{"compound": "Hg3Zn3Se2Te4", "space_group": "Pmm2", "system": "neutral Zn(Hg) center (site 2 of 3), 24-atom cell, from the pure elements", "method": "r2SCAN+D3(BJ)-ATM", "defect formation energy [eV]": -0.90}
{"compound": "Ta2NbS6", "space_group": "C2/m", "method": "r2SCAN+D4", "sliding barrier ΔE_slide [meV/Å^2]": 2.18, "interlayer sliding barrier (at the harder gap if there are two) [meV/Å^2]": 2.18}